Calculated properties

We ran HISS on C4H12Br2CuN20 (#104) and found that its maximum site-projected spin moment is 0.780 μ_B.

We ran r²SCAN on IrNi3Cu2 (P-3m1) (remark: doubtful) and found that its maximum site-projected spin moment is 0.708 μ_B.